AuPS2 (space group Pm, #6), at T = 600 K; r²SCAN+rVV10; frequency below which phonons contribute 50% of κ_L: 93 1/cm; frequency below which phonons contribute 90% of κ_L: 221 1/cm
CaLuO(BO3) (space group Pnma), at 300 K; DFT (r2SCAN); frequency below which phonons contribute 50% of κ_L: 52 1/cm; frequency below which phonons contribute 90% of κ_L: 244 1/cm
Ga2TaSbO8 (space group Cmmm), at 300 K; DFT (r2SCAN); frequency below which phonons contribute 50% of κ_L: 91 1/cm; frequency below which phonons contribute 90% of κ_L: 258 1/cm
CrSbSe (space group P213, #198), at T = 300 K; DFT (r2SCAN); frequency below which phonons contribute 50% of κ_L: 56 1/cm; frequency below which phonons contribute 90% of κ_L: 84 1/cm
CaIn2SnO6 (space group R3, #146), at T = 600 K; DFT (r2SCAN); frequency below which phonons contribute 50% of κ_L: 60 1/cm; frequency below which phonons contribute 90% of κ_L: 147 1/cm
Ba2YInSe5 (space group Cmc21), at 300 K; r²SCAN+rVV10; frequency below which phonons contribute 50% of κ_L: 36 1/cm; frequency below which phonons contribute 90% of κ_L: 92 1/cm
K5Hf2F13 (space group C2/m), at 300 K; DFT (r2SCAN); frequency below which phonons contribute 50% of κ_L: 36 1/cm; frequency below which phonons contribute 90% of κ_L: 164 1/cm
Na5PuO6 (space group C2/m, #12), at T = 300 K; DFT (r2SCAN); frequency below which phonons contribute 50% of κ_L: 70 1/cm; frequency below which phonons contribute 90% of κ_L: 481 1/cm
KAlTe2 (space group I4/mcm, #140), at T = 300 K; r²SCAN+rVV10; frequency below which phonons contribute 50% of κ_L: 49 1/cm; frequency below which phonons contribute 90% of κ_L: 298 1/cm
LiNbO3-type ZnSnO3 (space group R3c), at 600 K; DFT (r2SCAN); frequency below which phonons contribute 50% of κ_L: 65 1/cm; frequency below which phonons contribute 90% of κ_L: 226 1/cm
Ca6PtO8 (space group Fm-3m, #225), at T = 600 K; DFT (r2SCAN); frequency below which phonons contribute 50% of κ_L: 72 1/cm; frequency below which phonons contribute 90% of κ_L: 248 1/cm
LaHfSbO6 (space group P-31c), at 300 K; DFT (r2SCAN); frequency below which phonons contribute 50% of κ_L: 55 1/cm; frequency below which phonons contribute 90% of κ_L: 155 1/cm
CuInSeS (space group I212121, #24), at T = 300 K; DFT (r2SCAN); frequency below which phonons contribute 50% of κ_L: 30 1/cm; frequency below which phonons contribute 90% of κ_L: 57 1/cm
AlSnSbO6 (space group P-31c, #163), at T = 600 K; DFT (r2SCAN); frequency below which phonons contribute 50% of κ_L: 97 1/cm; frequency below which phonons contribute 90% of κ_L: 267 1/cm
La3YS6 (space group R-3), at 600 K; r²SCAN+rVV10; frequency below which phonons contribute 50% of κ_L: 36 1/cm; frequency below which phonons contribute 90% of κ_L: 94 1/cm
Zn2V3O8 (space group P1, #1), at T = 600 K; r²SCAN+U; frequency below which phonons contribute 50% of κ_L: 54 1/cm; frequency below which phonons contribute 90% of κ_L: 126 1/cm